Computed values

crystal; symmetry; theory; remark; energy of mixing from Nb3S and Nb3Se in the Pm-3n structure [meV/atom]
Nb6SeS; Pm-3; MS-PBEl; doubtful: it includes the strain energy of another functional's geometry; 5.852